Computed values

Formula  Space group  Functional  Result
orthorhombic ZrTiRh₂  Cmcm  r2SCAN meta-GGA  unscreened Drude plasma frequency ħω_p 3.36 eV; lowest principal unscreened plasma frequency 1.95 eV; lowest plasmon energy 11.79 eV; solar absorptivity of the opaque material 45 %; T_vis of a 10 nm film 23 %; spectral extent of optical hyperbolicity 0.00 eV
tetragonal Ni₆CuAgGa₄  I4/mmm  HSE06 hybrid DFT  heat of formation -0.26 eV/atom
tetragonal Na₂MgSnSe₄  I4̄  r2SCAN meta-GGA  calculated widest gap in the density of states around E_F 2.271 eV; calculated E_gap (HOMO-LUMO) 2.271 eV
LaIr2Au3  P6/mmm  r2SCAN meta-GGA  net spin moment 0.00 Bohr magnetons per atom